With r2SCAN+rVV10, we obtain for CsH₂Te (Cmcm, no. 63) a distance to the convex hull of 54 meV/atom, a crystal binding energy relative to isolated atoms of 2.49 eV atom⁻¹, a density of states at the Fermi level of 0.09 per eV per atom, a band-structure Sommerfeld coefficient γ_band of 0.84 mJ/(mol K²), a density of 4.05 g/cm3 and a ΔE_f with SOC of -0.498 eV atom⁻¹.
With a learned potential, quasi-harmonic to first order, at constant pressure, without any electrons' part, on a structure that the potential relaxed and DFT didn't, we obtain for D022 TaNi3 (I4/mmm) a constant-pressure heat capacity at room temperature from a machine-learning potential of 94.4 J/(mol K).
Calculations on MnCaB₄ (Cmmm, no. 65) with r²SCAN yield a distance to the convex hull of 12 meV/atom, a crystal binding energy relative to isolated atoms of 5.45 eV atom⁻¹, a density of states at the Fermi level of 0.12 per eV per atom, a band-structure Sommerfeld coefficient γ_band of 1.74 mJ/(mol K²) and a density of 3.96 g/cm3.
Calculations on RhErGe (Pnma, no. 62) with r²SCAN yield a distance to the convex hull of 0.0 meV/atom, a density of states at the Fermi level of 0.37 per eV per atom, a band-structure Sommerfeld coefficient γ_band of 2.64 mJ/(mol K²) and a density of 10.43 g/cm3.
Calculations on ZnNiSc₂ (P4/mmm, no. 123) with PBEsol+DMFT yield an electronic specific heat coefficient C_el/T of 6.228 mJ/(mol K²).
With r²SCAN, we obtain for ScMgCuSe₃ (Cmcm, no. 63) a C_v(50 K) of 54.0 J/(mol K), a C_v(100 K) of 105.6 J/(mol K), a C_v(200 K) of 135.6 J/(mol K), a C_v(298 K) of 142.8 J/(mol K), a C_v(600 K) of 148.2 J/(mol K) and a C_v(1000 K) of 148.8 J/(mol K).
Calculations on AuSn alloyed with Ni at 1 of 10 Au positions with r²SCAN yield a volume change on formation from the elements of 0.495 %, an enthalpy of formation of -0.195 eV/atom and a formation energy relative to competing phases of 0.0062 eV/atom.
Calculations on Au₁₂Ag₆Pd (R3̄, no. 148) with r²SCAN yield a distance to the convex hull of 16 meV/atom, a crystal binding energy relative to isolated atoms of 3.35 eV atom⁻¹, a density of states at the Fermi level of 0.28 per eV per atom, a band-structure Sommerfeld coefficient γ_band of 12.7 mJ/(mol K²), a density of 15.76 g/cm3 and a ΔE_f with SOC of -0.060 eV atom⁻¹.
Calculations on GaCo₂LaN (Cmcm, no. 63) with r²SCAN yield a distance to the convex hull of 137 meV/atom, a crystal binding energy relative to isolated atoms of 4.77 eV atom⁻¹, a density of states at the Fermi level of 0.42 per eV per atom, a band-structure Sommerfeld coefficient γ_band of 4.90 mJ/(mol K²) and a density of 7.57 g/cm3.
Calculations on amorphous Ni36Ir28Al20P16 with r²SCAN (remark: a learned potential made the glass) yield a density of states at the Fermi level of 0.52 per eV per atom and a noninteracting Sommerfeld coefficient of 1.4 ×10⁻⁴ k_B/K per atom.
Calculations on Sn₂GaSr (C2/c, no. 15) with r²SCAN yield a distance to the convex hull of 80 meV/atom, a crystal binding energy relative to isolated atoms of 3.20 eV atom⁻¹, a density of states at the Fermi level of 0.44 per eV per atom, a band-structure Sommerfeld coefficient γ_band of 4.16 mJ/(mol K²), a density of 5.86 g/cm3 and a ΔE_f with SOC of -0.411 eV atom⁻¹.
Calculations on MgSc₂ (Cmcm, no. 63) with r²SCAN yield a distance to the convex hull of 6 meV/atom, a crystal binding energy relative to isolated atoms of 3.28 eV atom⁻¹, a density of states at the Fermi level of 0.88 per eV per atom, a band-structure Sommerfeld coefficient γ_band of 6.21 mJ/(mol K²) and a density of 2.64 g/cm3.